DFT results

crystal	symmetry	method	result
Ca2YTaF12	C222	GGA-PBEsol	cell volume V (32 atoms) 414.9 Å³; volume per atom 12.97 Å³
Sr2Ru2CP2	C2/m	r²SCAN	volume of the unit cell 266.1 Å³; number of formula units Z 2
CaHf2(CN2)2N2	R-3m	r²SCAN	volume of the conventional unit cell (hexagonal axes) 424.7 Å³; number of formula units Z 3; volume per atom 12.87 Å³
Hf2RuPdSn2	P-4m2	r²SCAN	cell volume V 127.0 Å³; number of atoms in the cell 6; volume per atom 21.16 Å³